Computed values

Formula  Symmetry  Method  Result
barium gallium tantalum oxide (Ba2GaTaO6)  Fm-3m, no. 225  SCAN  unit cell volume (40 atoms) 522.4 Å³
K4SiGeSb4  I222  r²SCAN  unit cell volume 736.1 Å³; number of formula units Z 2
Ta8C5  R-3m  SevenNet-0 (machine-learned potential)  unit cell volume (hexagonal axes) 514.2 Å³; number of formula units Z 3; volume per atom 13.19 Å³
TaWMoSi6  I4mm  r²SCAN  unit cell volume (Z = 2) 247.3 Å³
ordered GaP0.5As0.5  P-4m2, no. 115  CHGNet 0.3.0 (machine-learned potential)  unit cell volume (8 atoms) 176.7 Å³
cesium silver gold bromide (Cs2AgAuBr6)  I4/mmm, no. 139  r²SCAN+rVV10  unit cell volume (Z = 2) 656.8 Å³; volume per atom 32.84 Å³
tin silicide (SnSi2)  C2/m, no. 12  PET-OMat-S (machine-learned potential)  unit cell volume (12 atoms) 298.6 Å³
Ga2Al3NP4  Cm, no. 8  PET-OMAD-S (machine-learned potential)  unit cell volume 357.6 Å³; number of formula units Z 2